Compound & Symmetry & Theory & Result \\
\hline
CuInLi2 & Fm-3m & PET-OMat-S (machine-learned potential) & unit-cell volume (16 atoms) 249.3 Å³ \\
InAl3 & Cmmm & MACE-MPA-0 (machine-learned potential) & unit-cell volume 152.3 Å³; number of formula units Z 2 \\
S3Sb4Te3 & Cm & MACE-MPA-0+D3(BJ) (machine-learned potential) & unit-cell volume 545.6 Å³; number of atoms in the cell 20; volume per atom 27.28 Å³ \\
AsGaIn3P3 & Pm & HSE06 & unit-cell volume (8 atoms) 199.4 Å³ \\
Sr3Ca5 & I4/mmm & r²SCAN+D3(BJ) & unit-cell volume 749.9 Å³; number of formula units Z 2 \\
Mn3NiTa2 & P63/mmc & MACE-MPA-0 (machine-learned potential) & unit-cell volume (Z = 2) 156.1 Å³ \\
Ba2N3Nb & C2/c & r2SCAN & unit-cell volume 968.6 Å³; number of atoms in the cell 48 \\
Mo7Ti & P4/mmm & SevenNet-l3i5 (machine-learned potential) & unit-cell volume (Z = 1) 127.0 Å³ \\
RbNaP2O6 & P1 & r²SCAN+rVV10 & unit-cell volume 151.4 Å³; number of formula units Z 1; volume per atom 15.14 Å³ \\
LaN6Sr2W2 & I4/mmm & r2SCAN & unit-cell volume (22 atoms) 324.5 Å³; volume per atom 14.75 Å³ \\
AsCuPt5 & P4/mmm & r²SCAN+rVV10 & unit-cell volume 107.4 Å³; number of atoms in the cell 7 \\
CdRh4Tm3 & R-3m & r2SCAN & unit-cell volume (hexagonal axes, 24 atoms) 432.7 Å³ \\